Simulation summary

Calculations on ReRh2 [Cmcm, no. 63] with DFT (PBEsol) (remark: without LO-TO splitting) yield a maximum zone-center phonon frequency (no LO-TO splitting) of 264 cm-1. Calculations on LiCu3Si [Cmcm] with the RPA on formation and cohesion (on r2SCAN's orbitals) yield a RPA cohesive energy of 3.26 eV/atom and a RPA-calculated E_form of -0.13 eV/atom.